Task: estimate the PET-OMat-S (machine-learned potential) result for Sn3In5Au2 in P1.
Answer: unit cell volume 259.6 Å³ and number of atoms in the cell 10

Task: estimate the DFT-PBEsol result for Ga2B4As3Sb3 in P3m1.
Answer: unit cell volume 223.6 Å³ and number of formula units Z 1

Q: What does PW91 give for NbTaCN in P3m1?
A: The unit cell volume is 44.00 Å³, the number of formula units Z is 1 and the volume per atom is 11.00 Å³.

Q: What does AM05 give for Zn4Ni2Y in I4/mmm?
A: The unit cell volume (Z = 2) is 199.5 Å³.

Task: estimate the DFT-PBEsol result for MnP-type ZrTe in Pnma.
Answer: unit cell volume (8 atoms) 189.8 Å³ and volume per atom 23.73 Å³

Q: What does DFT-PBE give for zinc-blende BP in F-43m?
A: The unit cell volume (8 atoms) is 95.97 Å³.

Q: What does hybrid DFT (HSE06) give for TaGaBa2O6 in Fm-3m?
A: The unit cell volume is 521.6 Å³ and the number of formula units Z is 4.

Q: What does SCAN give for fcc Pt?
A: The unit cell volume (4 atoms) is 59.16 Å³.

Task: estimate the PET-MAD-S 1.6+D3(BJ) (machine-learned potential) result for SnLi8O6 in R-3.
Answer: unit cell volume (hexagonal axes) 382.1 Å³ and number of formula units Z 3

Task: estimate the DFT (LDA) result for SrRhSn in P4/nmm.
Answer: unit cell volume (Z = 2) 145.9 Å³ and volume per atom 24.32 Å³

Q: What does SevenNet-0 (machine-learned potential) give for CuNiPtHf in Pmmm?
A: The unit cell volume is 59.39 Å³ and the number of formula units Z is 1.

Task: estimate the r²SCAN+rVV10 result for V4Li5O12F in P21/c.
Answer: unit cell volume (Z = 2) 451.0 Å³

Task: estimate the DFT (r2SCAN) result for BeO in P42/mnm.
Answer: unit cell volume (8 atoms) 57.12 Å³

Q: What does DFT-PBEsol give for AlGa3ZnMgO8 in R3m?
A: The unit cell volume (hexagonal axes) is 428.2 Å³ and the number of formula units Z is 3.

Q: What does PET-OMat-S (machine-learned potential) give for Al2ScYN4 in P4mm?
A: The unit cell volume (8 atoms) is 89.70 Å³ and the volume per atom is 11.21 Å³.

Q: What does DFT-PBEsol give for Zn4Mg2S5Se in P3m1?
A: The unit cell volume is 249.8 Å³, the number of formula units Z is 1 and the volume per atom is 20.82 Å³.

Q: What does DFT (r2SCAN) give for RuUSb2 in P4/nmm?
A: The unit cell volume is 183.2 Å³ and the number of formula units Z is 2.

Q: What does PET-MAD-S 1.6 (machine-learned potential) give for InAlScYN4 in Pmm2?
A: The unit cell volume (Z = 1) is 95.14 Å³.

Task: estimate the DFT (r2SCAN) result for Au6PdSc in C2/m.
Answer: unit cell volume 277.8 Å³ and number of atoms in the cell 16

Task: estimate the DFT (r2SCAN) result for MnPaSi2 in Pnma.
Answer: unit cell volume (16 atoms) 270.2 Å³ and volume per atom 16.89 Å³

Task: estimate the DFT-PBEsol result for KLiTa2O6 in R32.
Answer: unit cell volume (hexagonal axes) 360.0 Å³ and number of formula units Z 3

Task: estimate the r²SCAN+U+rVV10 result for α-MoCl5 in C2/m.
Answer: unit cell volume (72 atoms) 1804 Å³ and volume per atom 25.05 Å³

Q: What does DFT (r2SCAN) give for OsSnNa2O6 in R3?
A: The unit cell volume (hexagonal axes) is 388.5 Å³ and the number of formula units Z is 3.

Task: estimate the WC result for Nb2AgNaO6 in R3.
Answer: unit cell volume (hexagonal axes) 362.4 Å³, number of atoms in the cell 30 and volume per atom 12.08 Å³

Task: estimate the DFT (LDA) result for cubic antiperovskite Sr3SiO in Pm-3m.
Answer: unit cell volume (5 atoms) 120.4 Å³

Q: What does DFT (r2SCAN) give for Cd4BaNa in P63mc?
A: The unit cell volume (Z = 2) is 329.0 Å³.

Q: What does DFT-PBEsol give for hcp Os?
A: The unit cell volume is 27.81 Å³ and the number of atoms in the cell is 2.

Task: estimate the DFT-PBEsol result for Zn2Cd in P6/mmm.
Answer: unit cell volume 50.46 Å³, number of atoms in the cell 3 and volume per atom 16.82 Å³

Task: estimate the r²SCAN+rVV10 result for HfCl2Br2 in P2/c.
Answer: unit cell volume (Z = 2) 297.2 Å³

Q: What does MACE-MPA-0+D3(BJ) (machine-learned potential) give for MgSiSb2 in Pna21?
A: The unit cell volume (16 atoms) is 478.5 Å³ and the volume per atom is 29.91 Å³.

Task: estimate the DFT (r2SCAN) result for SrCaBN2Cl in Pnma.
Answer: unit cell volume (24 atoms) 408.5 Å³

Task: estimate the DFT (r2SCAN) result for DyRbO2 in R-3m.
Answer: unit cell volume (hexagonal axes, 12 atoms) 204.5 Å³